Calculated properties

Sn2SiC (R3m, #160); rev-vdW-DF2; unit cell volume (hexagonal axes) 244.5 Å³; number of atoms in the cell 12